Simulation summary

Formula, Space group, Theory, Unit-cell volume (Z = 2) [Å³]
CaMgB₈, "Pmn2₁, orthorhombic", r2SCAN meta-GGA, 187.6